Calculated properties

compound, space group, method, remark, total magnetic moment [μB per formula unit]
SrCa7Mn7TiO24, "R3m, no. 160", r2SCAN+U, -, 3.00
Gd2B3C2, "Cmmm, no. 65", PBEsol+U, other calculations of this phase find no net moment, 14.37
Nb2VTe4, "C2/m, no. 12", r2SCAN, -, 0.00
Cd2TeS, "P-4m2, no. 115", r2SCAN+rVV10, -, 0.00
K2NiO2, "I4/mmm, no. 139", HSE06, -, 0.00
V3Te2, "I4/mmm, no. 139", r2SCAN+rVV10, -, 0.87
phosphorus oxynitride, "Pna2_1, no. 33", r2SCAN, -, 0.00
NaZnMoO4(OH), "Pnma, no. 62", r2SCAN+rVV10, -, 0.00